(0001)-oriented MnPd₅ surface in No. 189 / r²SCAN / adsorption energy of H by r2SCAN -0.63 eV / adsorption energy of S by r2SCAN -1.547 eV / adsorption energy of H less that of S by r2SCAN 0.92 eV